Simulation summary

compound; space group; functional; result
chalcopyrite AgGaS2; I-42d; DFT-HSE06; "unit cell volume 348.3 Å³; number of atoms in the cell 16"
BeO; Fm-3m; DFT-PBEsol; unit cell volume (8 atoms) 47.41 Å³
Li4Mn2(CO3)3(O2)3; R3c; r2SCAN+U; unit cell volume (hexagonal axes, 144 atoms) 1608 Å³
SrCuSi; P63/mmc; DFT-r2SCAN; "unit cell volume 135.4 Å³; number of formula units Z 2; volume per atom 22.57 Å³"
LiNbO8P2; C2/m; DFT-r2SCAN; "unit cell volume 402.2 Å³; number of formula units Z 2; volume per atom 16.76 Å³"
CsGd2CuS4; Cmcm; PBE+U; unit cell volume (32 atoms) 807.4 Å³
CN4V4W; P3m1; DFT-PBEsol; "unit cell volume 89.08 Å³; number of formula units Z 1"
Mg26Se27Zn; Fm-3m; B3LYP; unit cell volume (Z = 4) 4549 Å³